Calculated properties

crystal	space group	functional	result
ZnAl2B6 (zinc aluminum boride)	P63/mmc	PBEsol	D(E) averaged from about 0.4 eV below to about 0.4 eV above EF 0.118 states/eV per atom; E − E(P6/mmm order, 50% unlike pairs) 4.671 meV per atom
CuO (copper oxide)	Fm-3m	LDA	D(E) averaged from about 0.4 eV below to about 0.4 eV above EF 0.710 states/eV per atom